Simulation summary

YAu3In [Pmmn] was studied in r2SCAN, where its mean Bader charge (Y) equals 1.84 e, its mean Bader charge (Au) equals -0.79 e and its mean Bader charge (In) equals 0.52 e.
ScPdZnGa [F4̄3m] was studied in r2SCAN, where its wavelength (dip in reflectance) equals 440 nm and its reflectance (dip in reflectance) equals 34 %.
Within r2SCAN, LaPd₆Si₆ [Ibam] is found to have a resistivity times mean free path along worst axis of 38.6 ×10⁻¹⁶ Ω m².
Y₄CoSn [C2/c] was studied in r2SCAN, where its electrons per atom (filled shells, Sn 5p) equals 3.2 and its band centre from the Fermi level (filled shells, Sn 5p) equals -2.13 eV.
Within r²SCAN+rVV10, BaSr₂SnCl₈ [Pmmm] is found to have an electron density of states mass of 2.4 m_e, an effective density of conduction states at 300 K of 9.1e+19 per cm³, a distance to the next conduction band of 0.20 eV, a hole mass of 2.2 m_e, a hole density of states mass of 3.5 m_e and an effective density of valence states at 300 K of 1.6e+20 per cm³.
Rb2PdF3Br [Amm2] was studied in HSE06 (remark: doubtful), where its mean electron mass equals 1.42 electron masses.
VBeH [Cmcm] was studied in r2SCAN, where its interband ε2 (3 eV) equals 14 and its interband ε2 (5 eV) equals 3.4.
Within r²SCAN+rVV10, the Fm3̄m CdO (100)/P4̄m2 AlInP₂ (100) [zincblende (110)] interface is found to have a work of separation of 1.48 J/m² and a shortest distance across of 1.69 Å.
RhPt₉Ga₂ [P4/mmm] was studied in r2SCAN, where its energy of formation equals -0.29 eV per atom.
Within r2SCAN, sodium ozonide(110) [Imm2] (13.4 Å thick film) (remark: doubtful: the cells may differ in a second way, such as a distortion that only some of them made, so their differences needn't come from the stated change) is found to have a surface energy of 0.15 J/m².
Within r²SCAN+rVV10, MnN2Se2 [P-3m1] (-3% biaxial strain in the (0001) plane) is found to have a volume of 20.4 Å³ per atom.
Within r²SCAN+rVV10, amorphous Nb₀.₆Hf₀.₃₃Te₀.₀₇O₂.₃ (remark: a learned potential made the glass; this method failed its lab check; its conductivities tend to be low) is found to have a Allen-Feldman thermal conductivity (600 K) of 0.893 W/(m K).